Computed values

Within PBEsol, Cu2O4Si in I-42d, tetragonal (remark: doubtful) is found to have a cell volume V (28 atoms) of 311.7 Å³.
Within PBEsol, B2Ru2Tb in I4/mmm, tetragonal is found to have a unit cell volume of 138.6 Å³ and a number of atoms in the cell of 10.